First-principles data

Formula; Space group; Theory; Result
Ba2Bi2O7; C2/m; PBEsol; unit cell volume (22 atoms) 470.1 Å³
Sr2RuNbO6; P4/mmm; SevenNet-l3i5 (machine-learned potential); "unit cell volume 131.8 Å³; number of formula units Z 1"
TaV3O10; P1; r²SCAN+U; unit cell volume (14 atoms) 150.4 Å³
RhPdCuAl; F-43m; HSE06; "unit cell volume (16 atoms) 211.6 Å³; volume per atom 13.23 Å³"
CsAlTe2; C2/c; r²SCAN+rVV10; "conventional cell volume (64 atoms) 2502 Å³; volume per atom 39.09 Å³"
W8Ru; I4/mmm; PET-MAD-S 1.6 (machine-learned potential); "unit cell volume 282.5 Å³; number of formula units Z 2; volume per atom 15.69 Å³"
SnSb2Te3; P-3m1; vdW-DF-cx; unit cell volume (12 atoms) 373.3 Å³
(C4H6N2Br)Br; P21/m; r²SCAN+D4; "volume of the unit cell 403.8 Å³; number of atoms in the cell 28"
ScBrI2; P21/m; PBEsol; volume of the conventional unit cell (Z = 2) 300.7 Å³
TaZrC2; R3m; r2SCAN; "unit-cell volume (hexagonal axes) 147.3 Å³; number of atoms in the cell 12"
ScVSb; Pnma; PBEsol; cell volume (Z = 4) 226.2 Å³
Hg3Te2Se; Imm2; r²SCAN+rVV10; unit cell volume (12 atoms) 392.9 Å³
VFeCoGa; F-43m; LDA; volume of the conventional unit cell (16 atoms) 177.5 Å³
Ba2SrO3; Immm; WC; cell volume (12 atoms) 234.6 Å³
boron nitride (BN); P-6m2; GFN1-xTB (tight binding); cell volume V (4 atoms) 37.03 Å³
Ga3In2N4Sb; Cm; r2SCAN; "conventional cell volume (Z = 2) 311.2 Å³; volume per atom 15.56 Å³"
AgAuIn2Se4; I-4; PBEsol; "cell volume V 434.9 Å³; number of atoms in the cell 16"
Hf6Ni8Ir8Si7; Fm-3m; r2SCAN; volume of the conventional unit cell (116 atoms) 1588 Å³
Ta2ReAu; P4/nmm; r2SCAN; "unit cell volume 271.2 Å³; number of formula units Z 4"
TlUV2O8; P-3m1; r²SCAN+U; "cell volume V (12 atoms) 222.8 Å³; volume per atom 18.57 Å³"
GeSi2C2Sn; I-4m2; PBEsol; "cell volume V 183.7 Å³; number of formula units Z 2"
Si6CSn3Ge2; C2; PBEsol; unit cell volume (24 atoms) 514.6 Å³
EuGe2-type strontium digermanide; -; PBE; "unit cell volume 77.89 Å³; number of formula units Z 1"
MnCo4Al5; P4/mmm; MACE-MPA-0 (machine-learned potential); "volume of the unit cell 118.8 Å³; number of atoms in the cell 10"
NaC; I41/acd; SevenNet-l3i5 (machine-learned potential); volume of the conventional unit cell (32 atoms) 581.3 Å³
GaN5O14; I-4; r²SCAN+D3(BJ); "unit cell volume 485.3 Å³; number of formula units Z 2"
CuAu-ordered InGaP2; -; HSEsol; "conventional cell volume 89.44 Å³; number of atoms in the cell 4; volume per atom 22.36 Å³"
Sr2FeSbO6; Fm-3m; r²SCAN+U; "unit cell volume (Z = 4) 500.4 Å³; volume per atom 12.51 Å³"
MgHgCd2Te4; R3m; MACE-MPA-0+D3(BJ) (machine-learned potential); "unit-cell volume (hexagonal axes) 832.5 Å³; number of formula units Z 3; volume per atom 34.69 Å³"
Zr2RuSi2; P4/mbm; r2SCAN; volume of the conventional unit cell (10 atoms) 166.5 Å³
MnCo7; Fm-3m; r2SCAN; "volume of the unit cell (Z = 4) 357.1 Å³; volume per atom 11.16 Å³"
Hf3TiSe8; C2/m; PBE+D3(BJ); "unit-cell volume 559.4 Å³; number of formula units Z 2; volume per atom 23.31 Å³"